According to r2SCAN meta-GGA, Gd$_3$BS$_6$ [Cmc2$_1$, no. 36] has a mean net atomic charge of Gd from Bader analysis of 1.94 e, a mean net atomic charge of B from Bader analysis of 1.58 e and a mean net atomic charge of S from Bader analysis of -1.23 e.